Calculated properties

| crystal | symmetry | method | result |
|---|---|---|---|
| RbBa2Ta3O10 | P4/mmm | r2SCAN+rVV10 | unit cell volume 242.6 Å³; number of formula units Z 1 |
| Zn2PF | I-42d | r2SCAN | unit cell volume (16 atoms) 278.6 Å³; volume per atom 17.41 Å³ |
| CoPtSi2 | Pm | LDA | unit cell volume 206.3 Å³; number of formula units Z 4 |
| CsKAgInCl6 | P4_2/mmc | PBEsol | unit cell volume (20 atoms) 554.8 Å³ |